DFT results

InNbO3 (P-1) was studied in r²SCAN, where its cell volume equals 1145 Å³ and its number of atoms in the cell equals 80. Within r²SCAN, V3GeN (Cmcm) is found to have a cell volume of 234.6 Å³ and a number of formula units Z of 4. Within r²SCAN, CaZn2Al3 (P6/mmm) is found to have a cell volume of 112.0 Å³ and a number of atoms in the cell of 6. Within r²SCAN, AgZn4Ga3 (C2/m) is found to have a cell volume of 257.4 Å³ and a number of formula units Z of 2. Re2Sn2Se5Te3 (P3m1) was studied in rev-vdW-DF2, where its cell volume equals 300.6 Å³ and its number of atoms in the cell equals 12. M6C-type Fe3W3C was studied in r²SCAN, where its cell volume equals 1391 Å³ and its number of atoms in the cell equals 112. Within r²SCAN, Co5MgY2B2 (P4/mbm) is found to have a cell volume (20 atoms) of 258.0 Å³. Within r²SCAN, Pu3TlF10 (C2/m) is found to have a cell volume of 892.6 Å³ and a number of atoms in the cell of 56.